{"formula": "cubic NiV7", "sg": "Im-3m", "xc": "LDA", "unit cell volume (16 atoms) [Å³]": 194.6}
{"formula": "tetragonal Sn4Cu4AuPd3", "sg": "I4mm", "xc": "PBEsol", "unit cell volume [Å³]": 402.6, "number of formula units Z": 2}
{"formula": "trigonal VAlO4", "sg": "P3121", "xc": "r²SCAN", "unit cell volume (Z = 3) [Å³]": 277.9}
{"formula": "orthorhombic LaBC5", "sg": "Amm2", "xc": "r²SCAN", "unit cell volume (14 atoms) [Å³]": 154.0}
{"formula": "tetragonal InSrBa2", "sg": "P4/mmm", "xc": "HISS+SOC", "unit cell volume [Å³]": 203.7, "number of formula units Z": 1, "volume per atom [Å³]": 50.93}
{"formula": "orthorhombic PdCs2P2", "sg": "Cmcm", "xc": "r²SCAN+rVV10", "unit cell volume [Å³]": 622.6, "number of atoms in the cell": 20}
{"formula": "monoclinic CoCu9O5", "sg": "P2/c", "xc": "r²SCAN+rVV10", "unit cell volume [Å³]": 378.6, "number of atoms in the cell": 30}
{"formula": "tetragonal CdBeGe2As4", "sg": "I-4", "xc": "HSE06", "unit cell volume (Z = 2) [Å³]": 358.1}
{"formula": "orthorhombic HgAg2SiS4", "sg": "Pmn21", "xc": "r²SCAN", "unit cell volume (16 atoms) [Å³]": 358.1}
{"formula": "tetragonal VTiO4", "sg": "I-4m2", "xc": "PBE", "unit cell volume [Å³]": 135.9, "number of atoms in the cell": 12}
{"formula": "CsSbO2", "sg": "C2/c", "xc": "PBEsol", "unit cell volume (16 atoms) [Å³]": 372.3}
{"formula": "trigonal Sn2HfO6", "sg": "P-3m1", "xc": "MACE-MPA-0 (machine-learned potential)", "unit cell volume [Å³]": 98.84, "number of atoms in the cell": 9}
{"formula": "tetragonal AuK5O2S", "sg": "P4/mmm", "xc": "HSE03+SOC", "unit cell volume [Å³]": 250.3, "number of formula units Z": 1}
{"formula": "WO3", "sg": "Pm-3m", "xc": "LDA", "unit cell volume (4 atoms) [Å³]": 54.48, "volume per atom [Å³]": 13.62}
{"formula": "hexagonal Cu4Ni6LuLa", "sg": "P6/mmm", "xc": "HSE06", "unit cell volume (12 atoms) [Å³]": 169.6}
{"formula": "monoclinic PtMnSe2S2", "sg": "P2/m", "xc": "rev-vdW-DF2", "remark": "not the ground state", "unit cell volume [Å³]": 115.7, "number of formula units Z": 1}